First-principles data

Q: What does DFT (PBEsol) give for ScB3N4 (space group Cm)?
A: The unit cell volume is 135.6 Å³, the number of formula units Z is 2 and the volume per atom is 8.474 Å³.

Task: estimate the HISS+SOC result for Al2ZnGeO6 (space group R3).
Answer: unit cell volume (hexagonal axes, Z = 3) 268.4 Å³ and volume per atom 8.946 Å³

Q: What does r2SCAN+U give for Ba4Bi3FeO12 (barium bismuth iron oxide) (space group Im-3m, cubic)?
A: The volume of the conventional unit cell is 616.4 Å³ and the number of formula units Z is 2.

Q: What does r2SCAN+rVV10 give for Cl6GeSc4 (space group Pbam, orthorhombic)?
A: The volume of the unit cell is 561.9 Å³, the number of atoms in the cell is 22 and the volume per atom is 25.54 Å³.

Task: estimate the DFT (PBE) result for CsScSeTe (space group Fmmm, orthorhombic).
Answer: unit cell volume 1243 Å³, number of formula units Z 8 and volume per atom 38.83 Å³

Task: estimate the r2SCAN+rVV10 result for In3Se (indium selenide) (space group Imm2, orthorhombic).
Answer: unit cell volume (Z = 2) 213.0 Å³

Q: What does r2SCAN meta-GGA give for Y2Pt3ZnSi4 (yttrium platinum zinc silicide) (space group P-4m2, tetragonal)?
A: The conventional cell volume (Z = 1) is 171.1 Å³ and the volume per atom is 17.11 Å³.

Task: estimate the r2SCAN+rVV10 result for the Li-Sr-Ca-Bi compound Li2SrCaBi2 (space group P-3m1, trigonal).
Answer: unit cell volume 163.4 Å³ and number of formula units Z 1

Task: estimate the DFT-LDA result for TaGe3 (tantalum germanide) (space group I4/mmm, tetragonal).
Answer: unit cell volume 133.0 Å³ and number of atoms in the cell 8

Task: estimate the r2SCAN meta-GGA result for AsCu3S4 (space group P-43m, cubic).
Answer: volume of the unit cell (Z = 1) 145.4 Å³

Task: estimate the r2SCAN+rVV10 result for the Co-Pd compound Co3Pd (space group P-6m2, hexagonal).
Answer: conventional cell volume (Z = 1) 47.45 Å³ and volume per atom 11.86 Å³

Task: estimate the PET-OMat-S (machine-learned potential) result for V3In2N (vanadium indium nitride) (space group P4_132, cubic).
Answer: cell volume V 340.0 Å³ and number of formula units Z 4

Q: What does r2SCAN meta-GGA give for the Ta-Nb-W-Mo compound Ta3Nb3W4Mo4 (space group Cmmm, orthorhombic)?
A: The volume of the unit cell is 465.0 Å³, the number of formula units Z is 2 and the volume per atom is 16.61 Å³.

Task: estimate the DFT (PBEsol) result for Mg2CdHgSe4 (space group I-4).
Answer: cell volume 436.0 Å³, number of atoms in the cell 16 and volume per atom 27.25 Å³

Q: What does HSE06 hybrid DFT give for O4SiSr2 (space group Pnma, orthorhombic)?
A: The unit cell volume is 449.4 Å³, the number of formula units Z is 4 and the volume per atom is 16.05 Å³.

Task: estimate the HSE06+D3(BJ) result for VMoS3Se (space group P3m1).
Answer: volume of the unit cell (12 atoms) 203.9 Å³

Q: What does r2SCAN meta-GGA give for the Cr-Mn compound Cr3Mn5 (space group Cmmm, orthorhombic)?
A: The unit cell volume (16 atoms) is 230.2 Å³ and the volume per atom is 14.39 Å³.

Q: What does DFT (PBEsol) give for the Ca-Pd-Bi compound Ca2Pd2Bi (space group P4/mbm, tetragonal)?
A: The unit cell volume is 223.4 Å³, the number of atoms in the cell is 10 and the volume per atom is 22.34 Å³.

Q: What does DFT-LDA give for the Mo-Ag compound Mo3Ag (space group Pm-3n, cubic)?
A: The unit-cell volume is 120.9 Å³, the number of atoms in the cell is 8 and the volume per atom is 15.12 Å³.

Q: What does r2SCAN+rVV10 give for GeSe2Sn (space group P2_1/c, monoclinic)?
A: The volume of the unit cell is 408.2 Å³ and the number of atoms in the cell is 16.

Q: What does MACE-MPA-0 (machine-learned potential) give for Al2COZr4 (space group P-3m1, trigonal)?
A: The unit cell volume is 134.3 Å³ and the number of formula units Z is 1.

Task: estimate the DFT-LDA result for NbW2MoSi8 (space group P2/m).
Answer: cell volume V (12 atoms) 161.6 Å³

Q: What does OFR2 give for wurtzite InSb?
A: The unit cell volume is 137.5 Å³, the number of atoms in the cell is 4 and the volume per atom is 34.38 Å³.

Task: estimate the r2SCAN+rVV10 result for Br4CaI2Tl4 (space group P4/mnc, tetragonal).
Answer: unit cell volume 752.2 Å³, number of formula units Z 2 and volume per atom 34.19 Å³

Task: estimate the revPBE result for Ba5Ta4O15 (barium tantalum oxide) (space group P-3m1, trigonal).
Answer: unit cell volume 361.2 Å³ and number of formula units Z 1

Task: estimate the DFT (PBEsol) result for HfN (hafnium nitride) (space group P6_3mc, hexagonal).
Answer: unit cell volume (Z = 2) 57.47 Å³

Q: What does DFT (PBEsol) give for Al4Ga2N3P3 (space group Cm, monoclinic)?
A: The unit-cell volume is 360.2 Å³ and the number of formula units Z is 2.

Q: What does SevenNet-0 (machine-learned potential) give for Y2Ta2C3 (yttrium tantalum carbide) (space group C2/m, monoclinic)?
A: The unit-cell volume is 222.5 Å³ and the number of atoms in the cell is 14.

Task: estimate the r2SCAN+U result for monoclinic O2W (space group P2_1/c, monoclinic).
Answer: unit cell volume 135.7 Å³, number of formula units Z 4 and volume per atom 11.31 Å³

Q: What does r2SCANh give for Al8Bi22CuO48Y (space group Pm, monoclinic)?
A: The unit cell volume is 1182 Å³ and the number of formula units Z is 1.

Task: estimate the r2SCAN+D3(BJ) result for ZnV2O6 (zinc vanadium oxide) (space group Amm2, orthorhombic).
Answer: unit cell volume (18 atoms) 263.9 Å³ and volume per atom 14.66 Å³

Q: What does r2SCAN meta-GGA give for Sc5Hf2Cd2B12 (scandium hafnium cadmium boride) (space group P-3m1, trigonal)?
A: The unit cell volume (Z = 1) is 245.1 Å³.